Simulation summary

We ran r²SCAN on TaAgZn2 (P4/mmm) and found that its electric field gradient Vzz at Ta is 19.0 ×10²¹ V/m², its EFG asymmetry parameter η at the Ta site is 0.00, its Ta quadrupolar coupling constant CQ (absolute value) is 1457 MHz, its highest ν_NQR(Ta) is 312 MHz, its electric field gradient Vzz at Ag is 3.06 ×10²¹ V/m² and its EFG asymmetry parameter η at the Ag site is 0.00.
We ran r²SCAN on MgAg4Zn4 (I4/mmm) and found that its electric field gradient Vzz at Zn is -0.97 ×10²¹ V/m², its EFG asymmetry parameter η at the Zn site is 0.33, its Zn quadrupolar coupling constant CQ (absolute value) is 2.87 MHz and its highest ν_NQR(Zn) is 0.844 MHz.
We ran r²SCAN on Sr2LaNbN4 (Pmn21) and found that its electric field gradient Vzz at Sr is -5.27 ×10²¹ V/m², its EFG asymmetry parameter η at the Sr site is 0.30, its Sr quadrupolar coupling constant CQ (absolute value) is 38.8 MHz, its highest ν_NQR(Sr) is 6.43 MHz, its electric field gradient Vzz at La is -6.57 ×10²¹ V/m² and its EFG asymmetry parameter η at the La site is 0.91.
We ran r²SCAN on Ca5Ag2Au2 (Cmce) and found that its electric field gradient Vzz at Ag is -1.08 ×10²¹ V/m².
We ran r²SCAN on Ca5Pd2Au (I4/mcm) and found that its electric field gradient Vzz at Pd is -7.35 ×10²¹ V/m², its EFG asymmetry parameter η at the Pd site is 0.20, its Pd quadrupolar coupling constant CQ (absolute value) is 117 MHz and its highest ν_NQR(Pd) is 34.9 MHz.
We ran r²SCAN on Ba2Ga2O5 (Imma) and found that its electric field gradient Vzz at Ba is 10.9 ×10²¹ V/m², its EFG asymmetry parameter η at the Ba site is 0.35, its Ba quadrupolar coupling constant CQ (absolute value) is 62.3 MHz and its highest ν_NQR(Ba) is 31.7 MHz.
When CuAlW2O8 (P2/c) is calculated with r²SCAN, the electric field gradient Vzz at Cu is 1.28 ×10²¹ V/m², the EFG asymmetry parameter η at the Cu site is 0.45, the Cu quadrupolar coupling constant CQ (absolute value) is 6.81 MHz, the highest ν_NQR(Cu) is 3.52 MHz, the electric field gradient Vzz at Al is -1.10 ×10²¹ V/m² and the EFG asymmetry parameter η at the Al site is 0.54.
When Pb2LaSbO6 (R-3) is calculated with r²SCAN, the electric field gradient Vzz at Sb is -3.77 ×10²¹ V/m², the EFG asymmetry parameter η at the Sb site is 0.00, the Sb quadrupolar coupling constant CQ (absolute value) is 49.4 MHz, the highest ν_NQR(Sb) is 14.8 MHz, the electric field gradient Vzz at O is 6.10 ×10²¹ V/m² and the EFG asymmetry parameter η at the O site is 0.57.